r2SCAN run on Lu4AsTe3 [Cmmm], under 1.5 GPa pressure finished: lattice constant a = 8.446 Å, lattice constant b = 11.85 Å, lattice constant c = 4.146 Å, density = 9.267 g/cm³, mean distance to the nearest neighbour = 2.857 Å, shortest distance from Te to its first shell of neighbours = 2.967 Å
HSE06 + SOC run on I-Cu2WS4 [I-42m], holes finished: highest power factor over relaxation time (300 K) = 14 ×10¹⁰ W/(m K² s), highest power factor over relaxation time (600 K) = 36 ×10¹⁰ W/(m K² s), highest power factor over relaxation time (900 K) = 53 ×10¹⁰ W/(m K² s)
r2SCAN+rVV10 run on arsenic(III) selenide [P-3m1] finished: hole mass (in the ab plane) = 0.47 m_e, hole mass (along c) = 0.47 m_e
r2SCAN run on FeNi4Pt4 [I4/mmm] finished: nearest neighbours (Ni–Ni) = 2.53 Å, nearest neighbours (Fe–Pt) = 2.63 Å